First-principles data

compound; symmetry; case; theory; remark; result
LaCo intermetallic; P6₃/mmc; -; GGA-PBEsol; -; "spin polarization around the Fermi energy -4.94 %; maximum local spin moment 0.689 μ_B"
Mn₂AsSb(112̄0); P6̄m2; 3.7 Å slab; r2SCAN meta-GGA; doubtful; spin polarization around the Fermi energy 23.29 %
copper zirconium fluoride (CuZrF₆); R3̄; -; AM05; -; "spin polarization around the Fermi energy -97.53 %; maximum local spin moment 0.743 μ_B"